{"formula": "Ca2PdPt2", "sg": "Immm", "xc": "PBEsol + SOC", "resistivity at 300 K [μΩ cm]": 17.0}
{"formula": "ordered Ta1.5Nb0.5C", "sg": "Pm", "xc": "GGA-PBEsol", "resistivity at 300 K [μΩ cm]": 17.4}
{"formula": "Nd3Cu4Sn2Ge2", "sg": "Immm", "xc": "GGA-PBEsol", "resistivity at 300 K [μΩ cm]": 22.8}
{"formula": "TaNi6In", "sg": "P4/mmm", "xc": "GGA-PBEsol", "resistivity at 300 K [μΩ cm]": 12.9}
{"formula": "Y3Au2", "sg": "P4/mbm", "xc": "PBEsol + SOC", "resistivity at 300 K [μΩ cm]": 230.0}
{"formula": "YScIn", "sg": "P4/nmm", "xc": "GGA-PBEsol", "resistivity at 300 K [μΩ cm]": 150.8}
{"formula": "Nb3MoCo2", "sg": "Fmm2", "xc": "GGA-PBEsol", "resistivity at 300 K [μΩ cm]": 51.3}
{"formula": "AgCd", "sg": "P4/mmm", "xc": "GGA-PBEsol", "resistivity at 300 K [μΩ cm]": 3.7, "measured": "AgCd (Pm-3m): resistivity = 6.6 μΩ cm (298 K)"}